When SrCa₂Pd₇Pt₂ (No. 166) is calculated with r2SCAN, the bare conduction-electron plasma energy Ep is 3.01 eV, the minimum unscreened plasma energy over polarizations is 2.84 eV, the lowest plasmon frequency is 8.61 eV, the −ε1/ε2 at 633 nm is 0.34, the total solar absorptance of an opaque surface is 39 % and the daylight transmittance of a 10 nm film is 25 %.
We ran r2SCAN on BaIr₃Sn₂ (No. 191) and found that its bare conduction-electron plasma energy Ep is 4.75 eV, its minimum unscreened plasma energy over polarizations is 2.81 eV, its lowest plasmon frequency is 12.07 eV, its −ε1/ε2 at 633 nm is 0.17, its total solar absorptance of an opaque surface is 38 % and its daylight transmittance of a 10 nm film is 34 %.
When La3Mg2Pd4 (C2/m) is calculated with r2SCAN, the bare conduction-electron plasma energy Ep is 3.19 eV, the minimum unscreened plasma energy over polarizations is 2.89 eV, the lowest plasmon frequency is 10.64 eV, the −ε1/ε2 at 633 nm is 0.30, the total solar absorptance of an opaque surface is 41 % and the daylight transmittance of a 10 nm film is 36 %.
When LaAg₃Ga₂ (No. 65) is calculated with r2SCAN, the bare conduction-electron plasma energy Ep is 5.41 eV, the minimum unscreened plasma energy over polarizations is 4.83 eV, the lowest plasmon frequency is 11.51 eV, the −ε1/ε2 at 633 nm is 0.37, the total solar absorptance of an opaque surface is 37 % and the daylight transmittance of a 10 nm film is 28 %.